Simulation summary

TaRh$_2$Ga (P4/mmm, #123) (in the unit cell of VRh$_2$Ga) was studied in r2SCAN meta-GGA, where its ρ$_{ph}$(300 K) in the ab plane equals 8.517 μΩ·cm, its phonon contribution to the c-axis resistivity at 300 K equals 7.576 μΩ·cm, its electron-phonon interaction constant lambda equals 0.403 and its electronic mean free path ℓ at 300 K equals 14.79 nm.
Within r2SCAN meta-GGA, CaNi$_4$Ga$_2$ (P4$_2$/mnm, #136) is found to have a nearest-neighbour bond length d(Ni–Ga) of 2.39 angstrom and a nearest-neighbour bond length d(Ca–Ga) of 2.82 angstrom.
Within r2SCAN+U, K2RhPu3O12 (P1) is found to have a convex hull distance ΔE$_{hull}$ of 166 meV per atom and a density of 5.84 g/cm³.
Within PET-MAD-S 1.6 (machine-learned potential), TaRu$_4$Al$_3$ (Cmmm, #65) is found to have a frequency of the lowest Γ-point optical mode (negative values denote imaginary frequencies) of 118.5 1/cm.
Within r2SCAN meta-GGA, ThFe$_2$Si$_2$ (I4/mmm, #139) (-3.6% uniaxial deformation along [100]) (remark: without LO-TO splitting) is found to have a highest phonon wavenumber at q = 0 (without LO–TO splitting) of 442 1/cm.
Within r2SCAN meta-GGA, IrPtAl$_2$ (Cmme, #67) is found to have a density of 12.87 g/cm³, an avg. NN distance r$_{NN}$ of 2.571 angstrom, a unit-cell parameter a of 5.339 angstrom, a unit-cell edge length b of 8.117 angstrom, a length of lattice vector c of 5.254 angstrom and a mean Pt–neighbor distance (12 nearest neighbors) of 2.752 angstrom.
A vacant Al site ($\mathrm{Va_{Al}}$) in K$_3$AlP$_2$ (P-1, #2) (crystallographic site 2i, (x, y, z) = (0.35, 0.22, 0.57)) was studied in HSE06 hybrid DFT (remark: further charges may be stable), where its transition level ε(1+/1-) measured from the VBM equals 0.81 eV and its transition level ε(1+/1-) measured down from the CBM equals 0.60 eV.
Within r2SCAN meta-GGA, Na$_3$Mg$_2$NpSe$_6$ (C2/m, #12) is found to have an E$_{coh}$ of 3.61 eV atom⁻¹, a density of 4.84 g/cm³ and a DFT+SOC formation energy of -1.434 eV atom⁻¹.